Calculated properties

YPt2(111) [Fd-3m]/ZrO2(111) [Fm-3m] interface by r2SCAN+rVV10 with HSE06 band edges (remark: this method failed a lab check: a barrier's change between two metals on one substrate) → p-type Schottky barrier 3.97 eV
orthorhombic Zr-Ga-Al compound ZrGaAl6 (Cmmm) by r2SCAN → modulus of the gallium nuclear quadrupole coupling e²Qq/h 27.9 MHz, highest nuclear quadrupole resonance frequency of gallium 14.0 MHz
orthorhombic lanthanum gallium oxide (La3GaO6) (Cmc21) by r2SCAN → nearest-neighbour Ga–O distance 1.85 Å, nearest-neighbour La–O distance 2.34 Å
cubic Mg-Ti-Fe compound MgTiFe4 (F-43m), neutral Ti antisite on the Mg site (Ti_Mg), 24-atom cell by PBEsol+DMFT → largest screened d-shell local moment in the paramagnetic phase 1.152 Bohr magnetons, largest instantaneous d-shell moment m_inst 2.086 Bohr magnetons
orthorhombic GaNaSSe (I212121) by HSE06 → V/N 24.7 Å³/atom
cubic manganese indium gallium carbide (Mn6InGaC2) (Fm-3m), +1% uniaxial strain along [001] by r2SCAN → DOS near E_F (about ±0.2 eV) 0.426 states/eV per atom, degree of spin polarisation around E_F -44.28 %, maximum spin magnetic moment on a single atom 3.244 Bohr magnetons, strain energy E_s 0.909 meV per atom, tension-positive uniaxial stress 2.300 GPa
orthorhombic strontium tungsten oxide (Sr2WO5) (Pnma), neutral O vacancy defect (v_O), site 4a at 0 0 0, O-rich by r2SCAN (remark: Another defect let the crystal relax to a form that is 2 meV per atom lower, so the crystal is unstable at 0 K, and these numbers are for the undistorted form) → ΔE_f without atomic relaxation 6.10 eV, change in net magnetic moment 0.0 Bohr magnetons
orthorhombic Mo-Ru compound Mo2Ru (Cmme), on the lattice of Mo2Ag by HSE06 → computed E_gap 0.00 eV
PtTi4Al5 (P4/m) by BLYP → DOS near E_F (about ±0.2 eV) 0.610 states/eV per atom
SrAgZn2Al (Imm2) by LDA → DOS near E_F (about ±0.2 eV) 0.526 states/eV per atom
orthorhombic Pt-Sn compound PtSn4 (Ccce), at 300 K by r2SCAN → cutoff frequency for 50% of the phonon heat transport 30 1/cm, cutoff frequency for 90% of the phonon heat transport 96 1/cm
B2 MgDy, (100) face, Mg termination above Dy and, on the other side, Dy termination above Mg by r2SCAN → mean surface energy γ 1.03 J/m2, mean tensile surface stress τ (in-plane average) 1.4 N/m
trigonal Au6Sr3Ge2Si (P-3m1) by r2SCAN → ε_2^inter(3 eV) 13, ε_2^inter(5 eV) 4.1
BaPt2In2 (P4/nmm) by r2SCAN → ε_2^inter(3 eV) 8.0, ε_2^inter(5 eV) 5.1
alphaII-VO5P, vanadium self-interstitial by r2SCAN+rVV10 with HSE06 band edges (remark: further charges may be stable) → transition level ε(4+/5+) measured down from the CBM 2.69 eV, transition level ε(3+/4+) measured from the VBM 1.40 eV, transition level ε(3+/4+) measured down from the CBM 1.70 eV, transition level ε(2+/3+) measured from the VBM 1.50 eV, transition level ε(2+/3+) measured down from the CBM 1.60 eV
monoclinic strontium magnesium germanide (SrMg3Ge2) (C2/m) by r2SCAN → rigidity modulus 32.8 GPa, E-modulus 80.3 GPa, lateral contraction ratio ν 0.22, crystal density 3.64 g/cc, B 48.4 GPa, universal anisotropic index 0.25
Yb2Co12P7 (P-6) by r2SCAN → electronic density of states at the Fermi level N(E_F) 0.46 per eV per atom
orthorhombic thallium cobalt chloride (TlCoCl3) (Pbca) by r2SCAN+U → computed E_gap 3.17 eV
P42/mnm MgF2(100) on R-3m BaGeF6(01-12), fit 2 by r2SCAN+rVV10 with HSE06 band edges → VBO (MgF2 relative to BaGeF6) -0.736 eV, CBO (MgF2 relative to BaGeF6) 0.340 eV
hexagonal MnYO3 (P63cm), temperature: 300 by Boltzmann equation in PET-OMat, on a structure that the potential relaxed and DFT didn't (remark: without scattering by spins) → lattice thermal conductivity κ_b at 300 K from BTE calculations with an ML potential 8.92 W m⁻¹ K⁻¹, lattice thermal conductivity along [001] at 300 K obtained by solving the BTE with MLIP force constants 12.00 W m⁻¹ K⁻¹
Sc-Pd-Cu compound Sc2PdCu2, slab cut parallel to the (110) plane, about 12 Å thick (on the ordered crystal's own axes), with Au for the outermost Cu by HSE06 → WF 3.91 eV
orthorhombic Gd-Th-Pd compound GdThPd2 (Amm2) by r2SCAN → colour parameter L* 75, a* (CIELAB colour) -1, CIELAB b* 5, C* value in CIELAB color space 5
trigonal lithium gallium bromide (Li4GaBr5) (P3m1) by r2SCAN+rVV10 shifted to the HSE06 gap → n_o(589 nm) 1.82, real part of the refractive index for E ∥ c at 589 nm 1.87
Ca0.022Zn0.978Se (F-43m), random solid solution by r2SCAN → mixing enthalpy 6.9 meV per atom, alloy interaction parameter 0.632 eV per shared site, crystal density 5.20 g/cc, relative volume of mixing ΔV_mix/V_Vegard -0.1 %